Simulation summary

Crystal, Symmetry, System, Functional, Remark, Result
Sc2Pd9Sb, No. 123, -, r²SCAN, -, Re εr at 633 nm wavelength 8.4; Im(ε) at 633 nm 28
Bi3SbO7, No. 2, electrons as charge carriers, r²SCAN + spin-orbit coupling, -, peak τ-scaled power factor σS²/τ at 300 K 8.1 ×10¹⁰ W/(m K² s); peak τ-scaled power factor σS²/τ at 600 K 17 ×10¹⁰ W/(m K² s); peak τ-scaled power factor σS²/τ at 900 K 22 ×10¹⁰ W/(m K² s)
Pd2Pt4In2B, No. 139, -, r²SCAN, "metallic, and in good metals electrons carry most of the heat", B/G 6.52; longitudinal sound velocity 3.99 km s⁻¹; transverse elastic wave velocity vt 1.42 km s⁻¹; average speed of sound 1.62 km s⁻¹; TD 194 K; minimum phonon thermal conductivity 0.62 W/m·K
tetragonal Pb2ZrTiO6 (100) [perovskite (110)]/half-Heusler LiZnN (110), -, -, r²SCAN+rVV10 with HSE06 band edges, -, valence band offset of Pb2ZrTiO6 with respect to LiZnN -1.65 eV
La2CuIn, Fm-3m, -, r²SCAN, -, Re εr at 633 nm wavelength -0.03; Im(ε) at 633 nm 19
Na4PoS, No. 141, -, r²SCAN+rVV10 shifted to the HSE06 gap, -, n(0) 2.05; optical dielectric constant 4.19; n(589 nm) 2.22; Δn (long-wavelength limit) 0.000; 589 nm birefringence 0.026; direct optical absorption onset E_onset at 1 μm⁻¹ 2.45 eV
C14H8Se2, No. 14, -, r²SCAN+rVV10, -, average electron effective mass 2.80 m₀
Hg2(H4TeO6)(H6TeO6)·2H2O, No. 2, p-type transport, HSE06 + spin-orbit coupling, -, thermopower at 300 K for a doping level of 1e+18 cm⁻³ 661 μV/K; thermopower at 300 K for a doping level of 1e+19 cm⁻³ 463 μV/K; thermopower at 300 K for a doping level of 1e+20 cm⁻³ 271 μV/K; thermopower at 300 K for a doping level of 1e+21 cm⁻³ 98 μV/K
YMg7, Cmcm, (001) surface, r²SCAN, -, surface energy 0.73 J m⁻²
GaCr2O6, No. 136, -, HSE06, -, calculated VBM–CBM gap 0.00 eV
Cu2ZnSiSe2S2, No. 5, -, r²SCAN+rVV10, -, magnetic moment 0.00 μB/atom
MnInF3, P-1, -, r²SCAN+U+rVV10, -, volume 16.1 Å^3/atom
La2FeCo3, No. 63, -, r²SCAN, -, partial DOS of La 5d states at EF per eV and La atom 0.39; partial DOS of La 4f states at EF per eV and La atom 0.083; partial DOS of Co 3d states at EF per eV and Co atom 0.63; partial DOS of Fe 3d states at EF per eV and Fe atom 0.49
"amorphous O-Hf-Si-N (18.2 at.% Hf, 18.2 at.% Si and 18.2 at.% N, balance O)", -, "Si_O center, ⟨…⟩ over sites", HSE06, this method missed its lab check in oxides; a learned potential made the glass, E_vert(+2→+1) referenced to the valence band maximum 3.78 eV; Ec − E_vert(+2→+1) 0.56 eV; E_vert(+1→+2) referenced to the valence band maximum 0.79 eV; Ec − E_vert(+1→+2) 3.60 eV; E_vert(+1→0) referenced to the valence band maximum 3.30 eV; Ec − E_vert(+1→0) 1.08 eV
C10H15N3OS, No. 2, -, HSE06, -, calculated VBM–CBM gap 4.11 eV
Mg3CrTi2N6, P2/c, "double counting: following, bands: pbesol, kelvin: 600", PBEsol+DMFT at 600 K, -, magnetic-ion share of the DMFT DOS at the gap edge where that share is smaller (0 if gapless or if a wide band sets the gap) 0.00 %
Zr2FeNiSb2, R3m, -, r²SCAN, -, one-dimensional r.m.s. amplitude of vibration of zirconium atoms at 298 K 0.063 Å; one-dimensional r.m.s. amplitude of vibration of iron atoms at 298 K 0.062 Å; one-dimensional r.m.s. amplitude of vibration of nickel atoms at 298 K 0.070 Å; one-dimensional r.m.s. amplitude of vibration of antimony atoms at 298 K 0.063 Å
AlB2-type YSi2 (10-10) deposited on cubic TiC (100), -, -, r²SCAN+rVV10, -, ideal work of separation 2.05 J m⁻²; shortest interfacial contact distance 1.83 Å; contact potential difference V_CPD 0.08 eV
Zn substituting for Ga at the Pd(001)/GaN(0001) interface, -, at a coverage of 1.42 × 10¹⁴ atoms cm⁻², r²SCAN, the reference site may not be converged; a lone dopant may differ; an idealized interface; this method failed its lab check on Si and Ge, segregation energy from bulk GaN -1.00 eV
B1 AgBr, -, p-type transport, HSE06 + spin-orbit coupling, -, thermopower at 300 K for a doping level of 1e+18 cm⁻³ 587 μV/K; thermopower at 300 K for a doping level of 1e+19 cm⁻³ 391 μV/K; thermopower at 300 K for a doping level of 1e+20 cm⁻³ 218 μV/K; thermopower at 300 K for a doping level of 1e+21 cm⁻³ 121 μV/K
double perovskite Sr2ScReO6, -, -, r²SCAN, -, volume 12.8 Å^3/atom
ZnPtO3, R-3, holes, r²SCAN + spin-orbit coupling, -, thermopower at 900 K for a doping level of 1e+18 cm⁻³ 838 μV/K; thermopower at 900 K for a doping level of 1e+19 cm⁻³ 640 μV/K; thermopower at 900 K for a doping level of 1e+20 cm⁻³ 442 μV/K; thermopower at 900 K for a doping level of 1e+21 cm⁻³ 243 μV/K
ZrTi4Fe5, No. 123, "V_Zr^{×} center, relative to the pure elements, supercell of 40 atoms", MACE-MPA-0 (machine-learned potential), -, formation enthalpy 2.85 eV
L-Mg2NF, -, -, r²SCAN, -, rms vibrational amplitude of magnesium in the c direction at 298 K 0.078 Å; Mg RMS displacement ⊥ c at 298 K 0.071 Å; rms vibrational amplitude of nitrogen in the c direction at 298 K 0.068 Å; N RMS displacement ⊥ c at 298 K 0.066 Å; rms vibrational amplitude of fluorine in the c direction at 298 K 0.157 Å; F RMS displacement ⊥ c at 298 K 0.078 Å
stannite Ag2CdGeSe4, -, -, HSE06 + spin-orbit coupling, -, intrinsic Saa(600 K) -513 μV/K; intrinsic Saa(900 K) -334 μV/K; intrinsic Seebeck coefficient along the c axis at 600 K -516 μV/K; intrinsic Seebeck coefficient along the c axis at 900 K -353 μV/K
BaSrLa2Mg2As2O12, P42/nnm, -, r²SCAN, -, volume 11.7 Å^3/atom
SrGdAgTe3, No. 63, -, r²SCAN+rVV10, -, calculated VBM–CBM gap 1.15 eV
Sr2Au6ZnSi, No. 166, -, r²SCAN, -, worst-axis ρ0λ 22.3 ×10⁻¹⁶ Ω m²
Ba3P, No. 166, -, r²SCAN+rVV10, -, volume 53.9 Å^3/atom
CaYNi, Cmcm, -, r²SCAN, -, partial DOS of Ca 3d states at EF per eV and Ca atom 0.47; partial DOS of Y 4d states at EF per eV and Y atom 0.85; partial DOS of Ni 3d states at EF per eV and Ni atom 0.30
A-La2O3, -, nearest-neighbor V_La–Sr_La pair, r²SCAN, the host may rearrange around Sr_La–v_La(-2), metastable charge-state transition level (-/2-) referenced to the VBM 0.58 eV; metastable charge-state transition level (2-/3-) referenced to the VBM 1.23 eV
ZnBe2S3, No. 43, -, r²SCAN, -, Kurtz–Perry effective second-harmonic generation coefficient dKP 3.99 pm/V; max. d_SHG (all polarizations parallel) 5.47 pm/V; nonlinear optical Miller delta δM 0.056 pm/V